Computed values

When W2Mo2CrC5 (Amm2) is calculated with r2SCAN, the conventional cell volume (Z = 2) is 200.5 Å³. We ran PBE on Nb3Te4 (P63/m) and found that its cell volume is 370.8 Å³, its number of formula units Z is 2 and its volume per atom is 26.49 Å³. When Sn4S2SeTe (Cmmm) is calculated with PBE, the cell volume V is 450.7 Å³ and the number of formula units Z is 2. We ran PBE on wurtzite GaAs (P63mc) and found that its unit-cell volume (Z = 2) is 95.93 Å³. When Pb3SnS4 (C2/m) is calculated with HSE06, the conventional cell volume (Z = 2) is 417.4 Å³. When AgBBr4 (I-4) is calculated with r2SCAN, the volume of the conventional unit cell is 354.6 Å³ and the number of formula units Z is 2. We ran PBE on NiPS (P213) and found that its conventional cell volume is 171.1 Å³, its number of formula units Z is 4 and its volume per atom is 14.26 Å³. When LuSc2Co (C2/m) is calculated with PBEsol, the cell volume (16 atoms) is 327.4 Å³.